Computed values

Within r2SCAN, Ga on the In site (Ga_{In}) (site 2 of 2) in In₄La₅Sr (P4/mmm) (1 in every 16 substituted) is found to have a substitution energy of 0.11 eV.
Ag on the Pb site (Ag_{Pb}) (site 5 of 6) in Pb₆S₂Se₃Te (Pm) (1 in every 12 substituted) was studied in SevenNet-l3i5 (machine-learned potential), where its substitution energy equals 1.12 eV.
Si substituting for V in VRh3 (Pm-3m) (1 in 8) was studied in PBEsol, where its substitution energy equals -0.33 eV.
Zr substituting for Ti (site 1 of 2) in Ti2NbMo3N6 (R3) (1 in 8) was studied in r2SCAN+SOC, where its substitution energy equals 0.66 eV.
Within r2SCAN+SOC, Si on the In site (Si_{In}) (site 3 of 3) in Ga₃In₃P₂Sb₄ (Cm) (1 in every 9 substituted) (remark: doubtful: it includes the strain energy of another functional's geometry) is found to have a substitution energy of 0.68 eV.
Within PBEsol, Si substituting for Ga in Ga2Al3N5 (Imm2) (1 in 10) is found to have a substitution energy of 0.06 eV.
N on the O site (N_{O}) (2-fold site) in Li₂SO₄ (lithium sulfate) (Cmcm) (1 in every 24 substituted) was studied in LDA (remark: doubtful: it includes the strain energy of another functional's geometry), where its substitution energy equals 4.91 eV.
Cl on the O site (Cl_{O}) in Y₄O (Pm3̄m) (1 in every 8 substituted) was studied in HSE06 (remark: doubtful: it includes the strain energy of another functional's geometry), where its substitution energy equals 2.12 eV.
Within LDA, Cl on the S site (Cl_{S}) in Mg₄STe₃ (Pmm2) (1 in every 4 substituted) (remark: doubtful: it includes the strain energy of another functional's geometry) is found to have a substitution energy of 1.09 eV.
Within PET-MAD-S 1.6 (machine-learned potential), K on the Sr site (K_{Sr}) in AuCa₂Sr₂ (C2/m) (1 in every 12 substituted) (remark: doubtful: the cells may differ in a second way, such as a distortion that only some of them made, so their differences needn't come from the stated change) is found to have a substitution energy of 0.52 eV.
Within r2SCAN+SOC, S on the N site (S_{N}) in TaTi₃N (Pm3̄m) (1 in every 8 substituted) is found to have a substitution energy of 2.01 eV.
Within BEEF-vdW, Au on the Zn site (Au_{Zn}) (12-fold site) in Zn₈Cu₄Ag (C2/m) (1 in every 16 substituted) (remark: doubtful: it includes the strain energy of another functional's geometry) is found to have a substitution energy of -0.10 eV.